We ran DFT (PBE) on monoclinic Hg2ZnSSe2 (space group Cm, no. 8) and found that its cell volume V is 322.3 Å³ and its number of atoms in the cell is 12.
When Sc2Ni2In (space group P4/mbm) is calculated with DFT (PBEsol), the cell volume V is 164.8 Å³ and the number of formula units Z is 2.
When tetragonal Sr2HfNbO6 (space group P4/mmm, no. 123) is calculated with SevenNet-0 (machine-learned potential), the cell volume V (Z = 1) is 139.7 Å³.
We ran DFT (PBEsol) on orthorhombic HfWTi2Si4 (space group Pmm2, no. 25) and found that its cell volume V is 121.5 Å³ and its number of formula units Z is 1.